Computed values

monoclinic Ce₂NpTaN₆ (space group #14); r²SCAN; on-site magnetic moment m_Ce: 0.45 μ_B; on-site magnetic moment m_Np: 1.12 μ_B
tetragonal RuCoGa₂ (space group #123), keeping the RuPtGa₂ lattice; r²SCAN; magnetic moment: 0.1 μB per atom
UTiF7 (space group P21); r2SCAN+U; EFG Vzz (Ti): 4.93 ×10²¹ V/m²; electric field gradient asymmetry η at the titanium nucleus: 0.18; magnitude of the Ti quadrupole coupling constant: 29.5 MHz; maximum titanium nuclear quadrupole resonance (NQR) frequency: 6.29 MHz
K2YAcTe4 (space group P2/m); HSE; calculated band gap Eg: 2.2 eV
tetragonal YCr₂Si₂C (space group #123); r²SCAN; calculated band gap Eg: 0.0 eV
arsenopyrite-type RuSbTe, fluorine substitutional on tellurium (FTe); r2SCAN with HSE06 band edges (remark: further charges may be stable); (+1/-1) transition level above the valence band: 0.49 eV; (+1/-1) transition level below the conduction band: 0.57 eV
FeAlN2 (space group P-4m2); hybrid HSE06, Reuss's bound at 300 K; HSE06-calculated bulk modulus in the Reuss approximation at T = 300 K: 190.6 GPa
RbLi3Cd4F12 (space group Im-3); HSE; calculated Eg^dir: 5.72 eV; calculated band-gap energy (incl. SOC): 5.62 eV
orthorhombic SrOsO₃ (space group #62); r2SCAN, with independent particles; imaginary refractive index k of the film at 365 nm: 0.48; film n at 365 nm: 2.31
orthorhombic Li₂Fe₂Mo₃O₁₂ (space group #60); r2SCAN+U; electron density-of-states effective mass: 11 m₀; CB effective density of states at 300 K: 8.6e+20 cm⁻³; CB1–CB2 separation within the CBM spin channel: 0.00 eV; m*_DOS,h: 23 m₀; hole effective density of states (Nv) at 300 K: 2.8e+21 cm⁻³; VB1–VB2 splitting in the spin channel of the VBM: 0.00 eV
rhombohedral SiGeSb₂Se₆ (space group #148), ordered R3̄ structure with 100% unlike-atom pairs; HSE06+D3; ρ: 5.024 g/cm³; average nearest-neighbor distance ⟨dNN⟩: 2.429 Å; a: 6.717 Å; unit cell dimension c: 41.52 Å
orthorhombic V₁₂FeGe₃ (space group #47); r²SCAN; orbital-resolved DOS at EF for V 3d (eV⁻¹ per V atom): 1.11; orbital-resolved DOS at EF for Fe 3d (eV⁻¹ per Fe atom): 0.64; orbital-resolved DOS at EF for Ge 4s (eV⁻¹ per Ge atom): 0.016; orbital-resolved DOS at EF for Ge 4p (eV⁻¹ per Ge atom): 0.14